Calculated properties

crystal & space group & method & result \\
\hline
NaMnO₂ & I4₁/amd & r2SCAN+U+rVV10 & energy of formation -2.02 eV/atom \\
GdCuAl & P-62m & r2SCAN & bulk modulus 85 GPa \\